| crystal | symmetry | case | method | remark | energy cost of the most favourable interchange of two atoms of different species [eV] |
|---|---|---|---|---|---|
| MoCo | R3̄m | - | r²SCAN | - | 0.24 |
| Cd4TeSe3 | I-42m | elements: metals | r²SCAN | - | 3.87 |
| Sr2Mg2As3 | C2/m | elements: metals | r²SCAN | another defect is cheaper | 2.33 |
| Ho₃Ir | Pnma | elements: metals | r²SCAN | - | 4.25 |
| Hf₂AlN MAX phase | - | - | r²SCAN | - | 2.76 |